Q: What does r²SCANh give for Y6GaSe5 (yttrium gallium selenide) in C2/m?
A: The total magnetic moment per formula unit is 0.00 μB.